DFT results

| Compound | Symmetry | System | Theory | Remark | Result |
|---|---|---|---|---|---|
| Y2Rh5As2 | P4/mmm, No. 123 | - | r²SCAN | - | Y 4d partial density of states at the Fermi level per eV per Y atom 0.21; Rh 4d partial density of states at the Fermi level per eV per Rh atom 0.56; As 4s partial density of states at the Fermi level per eV per As atom 0.019; As 4p partial density of states at the Fermi level per eV per As atom 0.14 |
| BaCu2Ga5 | Immm, No. 71 | - | r²SCAN | - | calculated E_gap 0.00 eV |
| NiC2N2S2 | C2/m, No. 12 | - | r2SCAN+rVV10 | - | magnetization M 0.29 μB/atom |
| Y5BiP4 | R-3m, No. 166 | - | r²SCAN | - | Y 4d partial density of states at the Fermi level per eV per Y atom 0.20; Bi 6s partial density of states at the Fermi level per eV per Bi atom 0.002; Bi 6p partial density of states at the Fermi level per eV per Bi atom 0.45; P 3p partial density of states at the Fermi level per eV per P atom 0.036 |
| TlBaMoF6 | P-31c, No. 163 | - | r2SCAN+U | - | hull distance 56 meV/atom; density 5.66 g/cc; heat of formation with spin-orbit effects included -3.019 eV per atom |
| GaSn3 | Cmcm, No. 63 | - | r²SCAN | - | electronic density of states N(EF) with SO coupling 0.41 per eV per atom |
| Ca2InSn | Fm-3m, No. 225 | - | r²SCAN | - | lightness in the CIE L*a*b* color space 82; CIE 1976 a* coordinate -1; b* (CIELAB color) 14; C* value in CIELAB color space 14 |
| Co5B2 | C2/c, No. 15 | - | LDA | doubtful: it includes the strain energy of another functional's geometry | formation energy from the elements -0.26 eV per atom |
| CaCdMnF6 | P42nm | - | r2SCAN+U | - | EFG tensor eigenvalue Vzz for Mn 2.57 ×10²¹ V/m²; quadrupole asymmetry parameter for manganese 0.24; magnitude of the Mn quadrupole coupling constant 20.5 MHz; position of the highest-frequency peak in the manganese NQR spectrum 6.07 MHz |
| TaSbO5 | P-1, No. 2 | - | r²SCAN | - | average volume per atom 11.8 Å^3/atom |
| Y2ZrAu6 | C2/m | - | r²SCAN | - | lightness in the CIE L*a*b* color space 75; CIE 1976 a* coordinate 1; b* (CIELAB color) 8; C* value in CIELAB color space 8 |
| orthorhombic perovskite BaHfS3 | - | at 300 K | r²SCAN | - | lattice heat conductivity 1.8 W m⁻¹ K⁻¹; isotopically pure lattice thermal conductivity 1.8 W m⁻¹ K⁻¹; lattice thermal conductivity at a crystallite size of 100 nm 1.5 W m⁻¹ K⁻¹; lattice thermal diffusivity αL 1.2 mm²/s; constant-volume heat capacity 1.57 MJ/(m³ K); heat-capacity-weighted relative anharmonic linewidth (% of phonon frequency) 3.9 |
| Bi4As2Te3 | P-3m1, No. 164 | - | SevenNet-l3i5+D3(BJ) (machine-learned potential) | - | formation energy from the elements -0.13 eV per atom |
| NaAg2AlF6 | Fm-3m, No. 225 | - | HSE06 | - | density 4.921 g/cc; mean distance to the closest neighbouring atom 2.051 angstrom; length of lattice vector a 8.002 angstrom; average of the 6 shortest interatomic distances from the Na site 2.195 angstrom |
| palladium(001) on lead tungstate (101) | - | - | r2SCAN+rVV10 with HSE06 band edges | - | Ec − EF at the interface 2.36 eV |
| HgCo(CO3)2 | R-3, No. 148 | - | r2SCAN+U | - | hull distance 0.0 meV/atom; density 5.86 g/cc; heat of formation with spin-orbit effects included -1.314 eV per atom |
| C14H10O4Sn | P-1, No. 2 | - | r2SCAN+rVV10 | - | average volume per atom 10.5 Å^3/atom |
| TaPt | Pmma, No. 51 | - | MACE-MPA-0 (machine-learned potential) | - | lowest ω_opt(Γ) (< 0 if imaginary) 36.90 cm^-1 |
| ErCu2Si2 | I4/mmm, No. 139 | - | r²SCAN | - | unscreened Drude plasma energy 5.01 eV; lowest principal unscreened plasma frequency 4.88 eV; energy of the lowest-lying plasmon 17.06 eV; solar-weighted absorptance of an optically thick sample 46 %; fraction of daylight transmitted by a 10-nm-thick film 29 %; energy width ΔE of the hyperbolic window 0.00 eV |
| BaCaVF7 | P2_1/c, No. 14 | - | r2SCAN+U | - | rate of change of the band gap with pressure -1.9 meV/GPa; calculated bandgap volume deformation potential αV 0.11 eV; calculated derivative of the smallest direct gap with respect to ln V 0.11 eV; volume dependence of the magnetic moment, ∂ln m/∂ln V 0.01; hydrostatic bulk modulus 56.4 GPa |
| YPd2CuAl4 | R-3m, No. 166 | - | r²SCAN | - | mean Bader charge on yttrium atoms 1.59 e; mean Bader charge on palladium atoms -2.61 e; mean Bader charge on copper atoms -1.20 e; mean Bader charge on aluminum atoms 1.21 e |
| Zr5Mn4Au | P4/mmm, No. 123 | - | r2SCAN+SOC | - | local orbital moment on Au for spin quantisation along the c axis 0.005 Bohr magnetons; gold orbital moment m_orb for S ∥ a 0.011 Bohr magnetons |
| LaPb | I41/amd | - | r²SCAN | - | average volume per atom 32.3 Å^3/atom |
| Fr3P2 | C2/c, No. 15 | - | r2SCAN+rVV10 | - | electronic density of states N(EF) with SO coupling 0.47 per eV per atom |